1. G-phase Ta₆Ni₁₆Si₇: DFT-r2SCAN absorption of a small sphere in water (400 to 700 nm) 13 μm²/μm³, absorption of a small sphere in water (700 to 1350 nm) 5.0 μm²/μm³
2. Au1 Bi1 In2 Sn1(11-20) slab (space group P3m1, trigonal), 6.8 Å film: DFT-PBEsol surface energy 0.5 J/m2
3. Ba2 Cu1 Ga4 Zn3 (space group P-4m2, tetragonal): DFT-r2SCAN reflectance (450 nm) 51 %, reflectance (550 nm) 53 %, reflectance (633 nm) 59 %, reflectance (650 nm) 61 %
4. Au1 Hf2 Pt9 (space group P4/mmm, tetragonal): DFT-r2SCAN volume 16 Å³/atom
5. CoGa2Se4 (space group I-4), at 300 K: DFT-r2SCAN lattice thermal conductivity within one 100 nm grain (a) 4.3 W/(m K), lattice thermal conductivity within one 100 nm grain (b) 4.3 W/(m K), lattice thermal conductivity within one 100 nm grain (c) 5.5 W/(m K)
6. Cl3 Ir1 Te6 (space group R-3c, rhombohedral): r2SCAN shifted to the HSE06 gap+SOC refractive index at long wavelengths 3.18, electronic permittivity 10.1, refractive index at 589 nm 4.10, birefringence at long wavelengths 0.276, birefringence at 589 nm 0.630, onset of direct absorption at 1 per μm 1.77 eV
7. orthorhombic Zn₂SnO₄ (001) [spinel (100)] on top of tetragonal CdSnAs₂ (100), lattice match 2: r2SCAN+rVV10 work of separation 0.599 J/m², shortest distance across 1.86 Å, interface dipole -0.561 eV
8. O6 Sb1 Sn1 Tl1 (space group P312, trigonal): DFT-r2SCAN bulk modulus 147 GPa
9. As1 In2 P1 (space group Pmc2₁, orthorhombic): DFT-HSE06 volume 27 Å³/atom
10. IrSbSe4 (space group C2/m), electrons: HSE06+SOC Seebeck coefficient at 900 K (doping 1e+18 per cm³) -318 μV/K, Seebeck coefficient at 900 K (doping 1e+19 per cm³) -560 μV/K, Seebeck coefficient at 900 K (doping 1e+20 per cm³) -372 μV/K, Seebeck coefficient at 900 K (doping 1e+21 per cm³) -179 μV/K
11. Ba1 H4 Mg1 (space group Cmcm, orthorhombic): DFT-r2SCAN volume 13 Å³/atom
12. Al1 As5 Ga1 In2 Sb1 (space group Cm, monoclinic), +1.5% uniaxial strain along [001]: DFT-r2SCAN volume 27 Å³/atom